First-principles data

r2SCAN+U predicts that Li6 Ni9 O32 P8 (P-1) (remark: the magnetic order is undecided) has a magnetic moment of 2.00 μB/formula unit.